At the r2SCAN level, dzharkenite (iron diselenide) shows a Frohlich constant for electrons of 0.117, a polaron binding energy E_pol (electron) of 4.7 meV, a polaronic electron mass of 0.33 mₑ and an averaged LO-phonon energy E_LO of 40 meV.
According to HSE06, triclinic Pr2Mo4O15 in No. 2 (remark: 4f levels left out) has a calculated energy band gap of 4.78 eV.